Simulation summary

[r²SCAN+rVV10] tetragonal BaWO4, Sc dopant on a Ba site (Sc_Ba), substituted fraction x = 1/8: total spin magnetic moment of the cell = 1 μ_B, largest local spin magnetic moment μ_spin = 0.301 μ_B
[PBEsol] inverse perovskite Ti3InN, Rh dopant on an In site (Rh_In), substituted fraction x = 1/8 (remark: doubtful: the moment doesn't fit the electron count, so bands are partly filled on this k-mesh): total spin magnetic moment of the cell = 1.746 μ_B, largest local spin magnetic moment μ_spin = 0.066 μ_B